First-principles data

| Crystal | Symmetry | System | Functional | Remark | Result |
|---|---|---|---|---|---|
| monoclinic SnNpBr₆ | C2/m | - | r2SCAN+rVV10 | - | magnetic moment 0.00 μB/atom |
| tetragonal AgRb₅O₂Te | P4/mmm | - | HSE | - | volume 34.5 Å³/atom |
| trigonal Sn₂Sr₆N | P-3m1 | - | r²SCAN | - | site moments (N) 0.04 μB |
| orthorhombic IrRh₂Mo | Amm2 | - | r²SCAN | - | electrons per atom (filled shells, Mo 4d) 5.1; band centre from the Fermi level (filled shells, Mo 4d) -3.49 eV; electrons per atom (filled shells, Rh 4d) 8.1; band centre from the Fermi level (filled shells, Rh 4d) -3.49 eV; electrons per atom (filled shells, Ir 5d) 7.8; band centre from the Fermi level (filled shells, Ir 5d) -3.91 eV |
| tetragonal CuLi₃O₃ | P4₂/mnm | - | r2SCAN with spin–orbit coupling | - | valence spin splitting 0.00 meV; valence spin splitting coefficient α 0.00 eV Å; conduction spin splitting 0.00 meV; conduction spin splitting coefficient α 0.00 eV Å |
| monoclinic Nb₃Hf₂C₅ | C2/m | Nb-site Zr (Zr(Nb)) (site 2 of 2), 1 in 9 | MACE-MPA-0 (machine-learned potential) | - | substitution energy -0.68 eV |
| amorphous In6Se94 | - | - | r2SCAN+rVV10 | a learned potential made the glass; this method failed its lab check; its conductivities tend to be low | Allen-Feldman thermal conductivity at 300 K 0.133 W/(m K); thermal diffusivity at 300 K 0.103 mm²/s |
| tetragonal InZnPt₂ | I4/mmm | - | r²SCAN | - | field gradient Vzz (Zn) -2.67 ×10²¹ V/m²; field gradient's asymmetry (Zn) 0.00; quadrupole coupling size (Zn) 7.89 MHz; highest NQR line (Zn) 2.37 MHz; field gradient Vzz (In) -6.37 ×10²¹ V/m²; field gradient's asymmetry (In) 0.00 |
| monoclinic ordered In₀.₈₇₅Ga₀.₁₂₅As | Cm | - | r²SCAN | - | lattice constant a 14.83 Å; lattice constant b 8.564 Å; lattice constant c 7.408 Å; β of the conventional cell 109.5 ° |
| orthorhombic TbLiO₂ | Pnma | - | r²SCAN | - | rms displacement along one axis at 298 K (Li) 0.117 Å; rms displacement along one axis at 298 K (Tb) 0.067 Å; rms displacement along one axis at 298 K (O) 0.079 Å |
| F-43m GaAs(110) on Pnma LaRhO3(001) | - | - | r2SCAN+rVV10 | - | work of separation 1.84 J/m²; shortest distance across 1.95 Å; interface dipole 0.655 eV |
| cubic potassium auride (KAu) | Pm-3m | - | r2SCAN+rVV10 | - | density 6.78 g/cm³; energy above competing phases 35 meV/atom; cohesive energy 2.60 eV/atom; states at Fermi level 0.03 per eV per atom |